r2SCAN+U gives KFe3(SeO4)2(OH)6 (R-3m) a mean phonon frequency (K) of 128 cm-1, a mean phonon frequency (Fe) of 247 cm-1, a mean phonon frequency (H) of 1660 cm-1, a mean phonon frequency (Se) of 336 cm-1 and a mean phonon frequency (O) of 438 cm-1.

DFT (r2SCAN) gives Y2NiSb2 (P6_3/mmc, no. 194) a unscreened plasma energy of free electrons of 1.79 eV, a least unscreened plasma energy over polarisations of 1.44 eV, a lowest plasmon of 15.41 eV, a sunlight absorbed by an opaque piece of 55 %, a daylight through a 10 nm film of 32 % and a width of hyperbolic range of 0.03 eV.

r2SCAN+rVV10 gives CsTl2NbBr8 (P2/m, no. 10) a field gradient Vzz (Nb) of -4.12 ×10²¹ V/m², a field gradient's asymmetry (Nb) of 0.14, a quadrupole coupling size (Nb) of 31.9 MHz and a highest NQR line (Nb) of 5.31 MHz.

hybrid DFT (HSE06) predicts that Sn3(PO4)2 (P2_1/c, no. 14) has a calculated least direct gap of 4.65 eV, a calculated band gap with spin-orbit coupling of 4.34 eV and a calculated least direct gap with spin-orbit coupling of 4.64 eV.